Calculated properties

Ba2Au3P (Pmm2) by DFT (r2SCAN) -> ε′(633 nm) 5.3, imaginary part of the relative permittivity at 633 nm 7.9
rhombohedral Cu9In2Mg (R-3m, #166) by DFT (r2SCAN) -> ε′(633 nm) -13, imaginary part of the relative permittivity at 633 nm 14
MgPt6Zn8 (R-3) by DFT (r2SCAN) -> ε′(633 nm) -9.5, imaginary part of the relative permittivity at 633 nm 11
tetragonal Cr2ErSi2 (I4/mmm, #139) by DFT (r2SCAN) -> ε′(633 nm) 11, imaginary part of the relative permittivity at 633 nm 28
Ta3VGe2C2 (P3m1) by DFT (r2SCAN) -> ε′(633 nm) -0.54, imaginary part of the relative permittivity at 633 nm 18
orthorhombic AgAu4Ga (Imma, #74) by DFT (r2SCAN) -> ε′(633 nm) -18, imaginary part of the relative permittivity at 633 nm 8.3
tetragonal InRu2Ta (P4/mmm, #123) by DFT (r2SCAN) -> ε′(633 nm) 26, imaginary part of the relative permittivity at 633 nm 22
tetragonal RhTi2Zn (P4/mmm, #123) by DFT (r2SCAN) -> ε′(633 nm) -5.8, imaginary part of the relative permittivity at 633 nm 21
La4AgAl3 (P4/mmm) by DFT (r2SCAN) -> ε′(633 nm) -8.0, imaginary part of the relative permittivity at 633 nm 24
orthorhombic Ca3NiSr (Pmn21, #31) by r2SCAN+rVV10 -> ε′(633 nm) -9.4, imaginary part of the relative permittivity at 633 nm 8.0
tetragonal CoGa8Sc2 (P4/mmm, #123) by DFT (r2SCAN) -> ε′(633 nm) 3.3, imaginary part of the relative permittivity at 633 nm 35
triclinic PtRh3W (P-1, #2) by DFT (r2SCAN) -> ε′(633 nm) -11, imaginary part of the relative permittivity at 633 nm 43